At the r²SCAN level, FeCo2Sn3 (space group Pmma) shows a net magnetic moment μ of 0.0 μB/atom.

According to r²SCAN, As4 Ba1 Ga2 La2 (space group P2₁/c, monoclinic) has a net magnetic moment μ of 0.0 μB/atom.